Li2PmSmSe4 (P2/m) | HSE06 (remark: 4f levels left out) | calculated smallest valence-to-conduction band separation at the same k-point 2.16 eV